At the r2SCAN+rVV10 level, amorphous Al62Si38 oxide (remark: a learned potential made the glass) shows an optical relative permittivity ε_opt of 2.56 and a static relative permittivity of 6.57.
At the r2SCAN+rVV10 level, a-Si17.8B13.9Ge3.9O64.3 (remark: a learned potential made the glass; the cells have voids) shows an optical relative permittivity ε_opt of 2.24 and a static relative permittivity of 3.94.
At the r2SCAN+rVV10 level, a-Al18.6Si7.4Hf6.7La4.5O62.8 (remark: a learned potential made the glass) shows an optical relative permittivity ε_opt of 3.24 and a static relative permittivity of 11.4.
According to r2SCAN+rVV10, a-Zn18.9In14.3Sn8.8O58 (remark: a learned potential made the glass) has an optical relative permittivity ε_opt of 4.43 and a static relative permittivity of 15.9.
According to r2SCAN+rVV10, amorphous Hf54Ti24Zr22 oxide (remark: a learned potential made the glass) has an optical relative permittivity ε_opt of 4.82 and a static relative permittivity of 23.0.
At the r2SCAN+rVV10 level, a-Zn32.7Sn11.5O55.8 (remark: a learned potential made the glass) shows an optical relative permittivity ε_opt of 4.32 and a static relative permittivity of 14.0.
According to r2SCAN+rVV10, a-In28.1Hf8Sn1.9O62 (remark: a learned potential made the glass) has an optical relative permittivity ε_opt of 4.38 and a static relative permittivity of 16.5.
According to r2SCAN+rVV10, a-Ba17.8Al15.1Si8.2B4.6O35.9N18.5 (remark: a learned potential made the glass) has an optical relative permittivity ε_opt of 3.37 and a static relative permittivity of 12.6.